| compound | space group | system | method | result |
|---|---|---|---|---|
| Ge1 Ni2 Rh1 | Fmmm | - | r²SCAN | mean Bader charge (Ni) 0.04 e; mean Bader charge (Rh) -0.43 e; mean Bader charge (Ge) 0.35 e |
| Cd1 Mn1 Ni2 | I4/mmm | on the lattice of MnCdAl2 | r²SCAN | net moment 0.00 μB per atom |
| Sc5Hf2B13 | Pm | - | r²SCAN | net moment 0.00 μB per atom |
| Al1 Cu2 Ga1 Se4 | I4̄ | (101) surface, Cu termination above Se, Cu, Se and Al, from the bulk band edges | HSE | surface electron affinity 3.93 eV |